Computed values

Within r2SCAN, La8CoRu2 (C2/m, No. 12) is found to have a L* (CIELAB colour) of 80, an a* value of 2, a yellowness (b*) of 3 and a CIELAB chroma C* of 3. LaScGe2O7 (C2, No. 5) (absolute temperature 300 K) was studied in r2SCAN, where its lattice thermal conductivity along the a axis equals 4.2 W m-1 K-1, its LTC along the b-axis equals 2.9 W m-1 K-1 and its lattice thermal conductivity along the c axis equals 4.0 W m-1 K-1. Within r2SCAN, Sc2RuAg2 (I4/mmm) is found to have a C_abs/V of a small sphere in water (400–700 nm) of 17 μm²/μm³ and a C_abs/V of a small sphere in water (700–1350 nm) of 5.7 μm²/μm³. Within r2SCAN, Ca2Au6Ge (P-3m1) is found to have an electric field gradient Vzz at Ca of -0.88 ×10²¹ V/m², an EFG asymmetry parameter η at the Ca site of 0.00, a modulus of the calcium nuclear quadrupole coupling e²Qq/h of 0.870 MHz, a highest ν_NQR(Ca) of 0.186 MHz and an EFG asymmetry parameter η at the Ge site of 0.00.